Computed values

NiAs-type PtSb (space group P63/mmc, hexagonal) by DFT-PBE => volume of the conventional unit cell (Z = 2) 85.67 Å³
GaAlS3 (space group Cm, monoclinic) by DFT-PBEsol => volume of the conventional unit cell 375.4 Å³, number of formula units Z 4
4H-Ge (space group P63/mmc) by PET-OMat-S (machine-learned potential) => volume of the conventional unit cell (8 atoms) 191.8 Å³
AlGeTe (space group R-3m, rhombohedral) by vdW-DF3-opt2 => volume of the conventional unit cell (hexagonal axes, 18 atoms) 508.9 Å³
Sr2CoRuO6 (space group C2/m, monoclinic) by r2SCAN+U => volume of the conventional unit cell 239.4 Å³, number of atoms in the cell 20, volume per atom 11.97 Å³
NaScTe2 (space group P63/mmc, hexagonal) by DFT (LDA) => volume of the conventional unit cell 218.3 Å³, number of atoms in the cell 8
2-MnP4 (space group P-1) by DFT-PBE => volume of the conventional unit cell 146.2 Å³, number of atoms in the cell 10
Cs4OCl2 (space group C2/m) by r2SCAN+rVV10 => volume of the conventional unit cell 484.4 Å³, number of atoms in the cell 14
BaCu2GeS4 (space group P3121) by r2SCAN+rVV10 => volume of the conventional unit cell (24 atoms) 506.2 Å³
Ti3RhCo8 (space group P2/m, monoclinic) by PET-OMat-S (machine-learned potential) => volume of the conventional unit cell (Z = 1) 141.3 Å³
SiGe3 (space group P-6m2, hexagonal) by Tersoff (force field) => volume of the conventional unit cell 175.5 Å³, number of atoms in the cell 8
ReMo2PtSe8 (space group P2/m, monoclinic) by GFN1-xTB (tight binding) (remark: doubtful: it relaxed to a cell whose proportions differ from the given one's by over 8%) => volume of the conventional unit cell 232.8 Å³, number of atoms in the cell 12